Calculated properties

[DFT-r2SCAN] Al₄Ga₄In₄P₁₁N (Fmm2): cell volume V (96 atoms) = 2012 Å³